Q: What does DFT-r2SCAN give for rubidium potassium ruthenium oxide (RbKRuO4) (P2_1/m)?
A: The electrons per atom (filled shells, O 2p) is 4.8 and the band centre from the valence band top (filled shells, O 2p) is -3.68 eV.

Q: What does r²SCAN+rVV10 give for Ba4PtAu (C2/c)?
A: The resistivity times mean free path along worst axis is 44.2 ×10⁻¹⁶ Ω m².

Task: estimate the DFT (LDA) result for a film, in (10-10) orientation, of MgNi2In intermetallic (thickness: approx. 11 Å, indexing: ordered cell, substitution: Ga for outermost In).
Answer: density of states within about 0.2 eV of the Fermi level 0.724 states/eV per atom

Task: estimate the DFT-r2SCAN result for scandium nickel boride (Sc2Ni6B) (R-3m).
Answer: states at the Fermi level 0.50 per eV per atom

Task: estimate the DFT-r2SCAN result for bismuth magnesium hafnium oxide (Bi2MgHfO6) (R3).
Answer: largest longitudinal e 4.94 C/m², largest longitudinal d 115 pC/N, largest shear d 221 pC/N, size of hydrostatic d 32.9 pC/N, largest longitudinal g 130 mV m/N and largest thickness coupling k2 42.3 %

Q: What does DFT-r2SCAN give for lanthanum palladium arsenide (LaPdAs) (I4_1md)?
A: The lowest optical phonon at the zone centre (negative if imaginary) is 41.20 cm⁻¹.

Task: estimate the r²SCAN+SOC result for hole-type charge carriers in BaCN2 (R-3c).
Answer: highest power factor over relaxation time (300 K) 21 ×10¹⁰ W/(m K² s), highest power factor over relaxation time (600 K) 30 ×10¹⁰ W/(m K² s) and highest power factor over relaxation time (900 K) 31 ×10¹⁰ W/(m K² s)

Task: estimate the r²SCAN+U and HSE06 result for YMn3B4O12 (R3).
Answer: strongest infrared line 1170 cm-1, strongest infrared line's intensity 7571 km/mol, total infrared intensity 22119 km/mol and highest polar longitudinal frequency 1457 cm-1